Task: estimate the WC result for MgPt6Pd (space group Fm-3m).
Answer: unit cell volume (Z = 4) 480.0 Å³

Q: What does MEAM (force field) give for trigonal Co₉Cu₅ (space group P3m1)?
A: The unit cell volume is 159.6 Å³ and the number of atoms in the cell is 14.